r²SCAN predicts that InPu (P4/mmm, #123) has a ρλ along the worst axis of 44.5 ×10⁻¹⁶ Ω m².
r²SCAN predicts that In₃PdY₃Si₂ (P6̄2m, #189) has a σ_abs/V for a small spherical nanoparticle in water at λ = 400–700 nm of 11 μm²/μm³ and a σ_abs/V for a small spherical nanoparticle in water at λ = 700–1350 nm of 4.6 μm²/μm³.
r²SCAN predicts that Ce4Fe3B6 (R-3m) has a distance between nearest boron atoms of 1.75 Å, a shortest Fe–B bond length of 2.15 Å, a distance between nearest iron atoms of 2.50 Å and a shortest Ce–B bond length of 2.72 Å.
r2SCAN + spin-orbit coupling predicts that IrCoMnW (Pmmm, #47) has a m_orb(Mn) for M ∥ b of 0.057 Bohr magnetons, a m_orb(Co) for M ∥ b of 0.108 Bohr magnetons and a manganese orbital moment m_orb for S ∥ c of 0.052 Bohr magnetons.
r2SCAN shifted to the HSE06 gap gives NaNb₂O₈P (P2₁2₁2₁, #19) a direct-transition absorption onset at α = 1 × 10⁴ cm⁻¹ of 4.19 eV, a calculated E_onset − E_g of 0.23 eV, a direct-transition absorption onset at α = 10 × 10⁴ cm⁻¹ of 4.63 eV, a 589 nm absorption coefficient due to k-conserving transitions of 0.00 per μm and an ideal PCE at 0.5 μm absorber thickness (direct transitions only) of 0.0 %.
r2SCAN+U gives TiLaSiO₅ (C2/c, #15) a lanthanum electric field gradient (V_zz) of 23.8 ×10²¹ V/m², a La-site field-gradient asymmetry parameter of 0.46, a magnitude of C_Q(La) of 118 MHz, a position of the highest-frequency peak in the lanthanum NQR spectrum of 24.8 MHz, a titanium electric field gradient (V_zz) of -4.73 ×10²¹ V/m² and a Ti-site field-gradient asymmetry parameter of 0.09.
r2SCAN+U gives FeSiO3 (P21/c) a max. atomic-sphere spin moment m_s of 3.48 Bohr magnetons and an energy change from the most favourable altermagnetic order to the most favourable competing order of -3.6 meV per magnetic atom.
r²SCAN predicts that MoLuO₄Br (P1̄, #2) has an energy offset between the first and second valence bands of 0.48 eV.
r2SCAN with HSE06 band edges gives Li vacancy in Li6Nb2O7 (P-1) (site 2i at 0.26 0.12 0.15, in the growth that favours it most) (remark: further charges may be stable; By its imaginary polar vibration the perfect crystal would distort at 0 K, and these numbers are for the undistorted form) a formation energy in the +3 charge state with the Fermi level at the valence band maximum of -1.18 eV, a formation energy in the +2 charge state with the Fermi level at the valence band maximum of -0.64 eV, a formation energy in the +1 charge state with the Fermi level at the valence band maximum of -0.03 eV and a formation energy in the -1 charge state with the Fermi level at the valence band maximum of 1.60 eV.
r²SCAN gives a neutral Va_Y center in Cu₂YBaGe₂ (P3̄m1, #164) (calculated in a cell of 24 atoms) a density of states within about 0.4 eV of the Fermi energy of 0.457 states/eV per atom.
r²SCAN gives a BiPdMg₂(110) slab (P4/mmm, #123) (7.0 Å thick film) a WF of 3.89 eV.
r2SCAN shifted to the HSE06 gap gives ZnCaSbH (P3m1, #156) a n_⊥c (λ = 589 nm) of 3.80 and an index of refraction for c-polarized light (589 nm) of 3.30.
PBEsol predicts that SnV₂ (Cmcm, #63) (remark: doubtful: the cells may differ in a second way, such as a distortion that only some of them made, so their differences needn't come from the stated change) has an E_f of -0.06 eV atom⁻¹.
r2SCAN with HSE06 band edges gives an Al_Mg center in MgSiP₂ (magnesium silicon diphosphide) (Pna2₁, #33) (growth conditions giving the lowest defect formation energy) a formation energy in the +1 charge state with the Fermi level at the valence band maximum of -1.00 eV and a formation energy in the 0 charge state with the Fermi level at the valence band maximum of 1.27 eV.
r²SCAN gives AlCa₂O₃F (P4/nmm, #129) an effective mass of holes in the a–b plane of 0.84 m0.
r2SCAN+rVV10 gives a-C-B-Si (28 at.% B and 19 at.% Si, balance C, mass density 2.455 g cm⁻³) (remark: a learned potential made the glass) a specific heat capacity in the harmonic approximation at 500 K of 1.25 J/(g K) and a specific heat capacity in the harmonic approximation at 600 K of 1.35 J/(g K).
r2SCAN + spin-orbit coupling gives GaSc₃C (Pm3̄m, #221) (remark: The undoped crystal's own electrons and holes change the coefficient by 10 μV/K or more up to 10²⁰ per cm³ at 300 K, up to 10²⁰ at 600 K and up to 10²¹ at 900 K, and the second set's often at heavier doping and lower temperature too. Those values, of which some even have their sign reversed, hang on the overlap, and on giving electrons and holes the same relaxation time. r2SCAN can close a real gap. HSE06 gives these bands no gap) an intrinsic thermopower at 300 K of -34 μV/K, an intrinsic thermopower at 600 K of -22 μV/K and an intrinsic thermopower at 900 K of -10 μV/K.
r²SCAN gives KPO₂NH (R3̄, #148) a 298 K rms displacement ⟨u_c²⟩^(1/2) of potassium atoms of 0.126 Å, a √⟨u_⊥c²⟩ of K at 298 K of 0.132 Å, a 298 K rms displacement ⟨u_c²⟩^(1/2) of phosphorus atoms of 0.100 Å, a √⟨u_⊥c²⟩ of P at 298 K of 0.094 Å, a 298 K rms displacement ⟨u_c²⟩^(1/2) of oxygen atoms of 0.123 Å and a √⟨u_⊥c²⟩ of O at 298 K of 0.128 Å.
r2SCAN with HSE06 band edges predicts that Ba vacancy in BaSi4O9 (P321) (in the growth that favours it most) (remark: further charges may be stable) has a formation energy in the +2 charge state with the Fermi level at the valence band maximum of 4.58 eV, a formation energy in the 0 charge state with the Fermi level at the valence band maximum of 5.41 eV, a formation energy in the -1 charge state with the Fermi level at the valence band maximum of 5.79 eV and a formation energy in the -2 charge state with the Fermi level at the valence band maximum of 7.81 eV.
r2SCAN+rVV10 predicts that Hf₃Ra₄S₁₀ (I4/mmm, #139) has an average Bader volume per Ra atom of 30.6 Å^3, an average Bader volume per Hf atom of 11.9 Å^3 and an average Bader volume per S atom of 29.1 Å^3.
r²SCAN gives Ni₉LaSi₂ (I4₁/amd, #141) an average Bader volume per La atom of 18.8 Å^3, an average Bader volume per Ni atom of 11.9 Å^3 and an average Bader volume per Si atom of 11.0 Å^3.
r²SCAN gives GaInCu₄ (F4̄3m, #216) a copper electric field gradient (V_zz) of -6.86 ×10²¹ V/m², a Cu-site field-gradient asymmetry parameter of 0.00, a magnitude of C_Q(Cu) of 36.5 MHz, a position of the highest-frequency peak in the copper NQR spectrum of 18.3 MHz, an indium electric field gradient (V_zz) of 0.00 ×10²¹ V/m² and a gallium electric field gradient (V_zz) of 0.00 ×10²¹ V/m².
r2SCAN+U predicts that MnSO₃ (manganous sulfite) (R3̄, #148) has a 298 K rms displacement ⟨u_c²⟩^(1/2) of manganese atoms of 0.093 Å, a √⟨u_⊥c²⟩ of Mn at 298 K of 0.098 Å, a 298 K rms displacement ⟨u_c²⟩^(1/2) of sulfur atoms of 0.089 Å, a √⟨u_⊥c²⟩ of S at 298 K of 0.086 Å, a 298 K rms displacement ⟨u_c²⟩^(1/2) of oxygen atoms of 0.106 Å and a √⟨u_⊥c²⟩ of O at 298 K of 0.107 Å.
r2SCAN+rVV10 gives CrTeSe₄ (P2/m, #10) an elastic stiffness constant C44 of 45.5 GPa, an elastic stiffness constant C55 of 16.8 GPa, an elastic stiffness constant C66 of 10.0 GPa, an elastic stiffness constant C15 of -0.9 GPa, an elastic stiffness constant C25 of -6.8 GPa and an elastic stiffness constant C35 of 5.1 GPa.
r2SCANh predicts that β-Ge3N4 (P63/m) (at 10 GPa) has a calculated direct gap E_g,dir of 4.090 eV.
r²SCAN gives Co5PdSe8 (F-43m) a net magnetization of 0.054 T and a spin polarisation at the Fermi level of 34 %.
r²SCAN gives Li6Po2Se (I4/mmm) an energy offset between the first and second valence bands of 0.00 eV.
r²SCAN predicts that Ba2SrPt4Sn3 (P-4m2) has a reflection dip wavelength λ_dip of 490 nm and a dip reflectivity R_dip of 34 %.
HSE06 predicts that RhBaO₆I (P312, #149) has a calculated VBM–CBM gap of 3.37 eV.
r2SCAN shifted to the HSE06 gap predicts that Ta₂PaK₃O₉ (P3̄m1, #164) has a direct-transition absorption onset at α = 1 × 10⁴ cm⁻¹ of 4.66 eV, a calculated E_onset − E_g of 0.32 eV, a direct-transition absorption onset at α = 10 × 10⁴ cm⁻¹ of 5.14 eV, a 589 nm absorption coefficient due to k-conserving transitions of 0.00 per μm and an ideal PCE at 0.5 μm absorber thickness (direct transitions only) of 0.0 %.
r²SCAN predicts that Au₄PdBa₈ (R3̄m, #166) has an ε″ (interband, 3 eV) of 2.3 and an ε″ (interband, 5 eV) of 3.0.
r2SCAN+U predicts that Rb4CoO4 (P42/nmc) has an E_hull of 23 meV atom⁻¹ and a D_calc of 4.24 g/cm^3.